Simulation summary

| Formula | Symmetry | Theory | Remark | Result |
|---|---|---|---|---|
| bcc Ta(110)/monoclinic Nb2O5(001) interface | - | r²SCAN+rVV10 | - | closest atomic contact across the interface 2.06 angstrom; interface dipole -0.45 eV |
| In0.375Ga0.625As/AlAs on In0.25Al0.75As(001) | - | HSE06 + SOC | - | CBO (AlAs relative to In0.375Ga0.625As) 0.512 eV; VBO (In0.375Ga0.625As relative to AlAs) 0.548 eV; calculated band gap Eg of In0.375Ga0.625As 0.764 eV; calculated band gap Eg of AlAs 1.82 eV |
| 2H-ScCuO2 | P63/mmc | DFT-r2SCAN | without LO-TO splitting | maximum zone-center phonon frequency (no LO-TO splitting) 749 cm⁻¹ |
| AuRbC2 | P4/mmm | HSE06+BSE | - | median photon energy hν for optical transitions 4.662 eV |